First-principles data

Compound	Symmetry	Functional	Remark	Result
orthorhombic Lu2O5Sr2	Cmc21, no. 36	DFT (r2SCAN)	-	magnetic moment per formula unit 0.00 μB
cubic Ag2BPt6	Fm-3m, no. 225	DFT (r2SCAN)	-	net moment per formula unit 0.00 μB
tetragonal BCoNZr	P4/nmm, no. 129	DFT (r2SCAN)	-	total spin moment per formula unit 0.00 μB
YAlBr6	C2/c	DFT (r2SCAN)	-	net magnetic moment 0.00 μB/formula unit
monoclinic Cl6RbTa	C2/c, no. 15	HSEsol	-	magnetic moment 0.00 μB per formula unit
quaternary Heusler MnFeCoGa	F-43m	DFT (r2SCAN)	the magnetic order is undecided	net moment per formula unit 0.00 μB
cubic BiCdNa	F-43m, no. 216	vdW-DF-cx	-	magnetic moment 0.00 μB per formula unit
tetragonal Cu2MnNiTe4	P-42m, no. 111	DFT (r2SCAN)	-	magnetic moment 0.00 μB/formula unit
cubic RhSSb	P213, no. 198	r2SCAN+rVV10	-	magnetic moment 0.00 μB/formula unit
Ni2OF2	P42/nmc	DFT (r2SCAN)	-	total spin moment 0.00 μB/formula unit
orthorhombic Ge2SSe	Pmc21, no. 26	r2SCAN+D4	-	total spin moment 0.00 μB/formula unit
Hg6CdAs4Br6	Pa-3	r2SCAN+rVV10	-	total spin moment 0.00 μB/formula unit
cubic S4Zr3	Pm-3m, no. 221	DFT (r2SCAN)	-	magnetic moment 0.00 μB/formula unit
LiNbOsSi	F-43m	DFT (PBE)	-	total magnetic moment per formula unit 0.00 μB
monoclinic Al2CaO4	P2/m, no. 10	DFT (r2SCAN)	-	magnetic moment 0.00 μB per formula unit
B2 AgGd	Pm-3m, no. 221	DFT (LDA)	other calculations of this phase find no net moment	net moment 7.10 μB per formula unit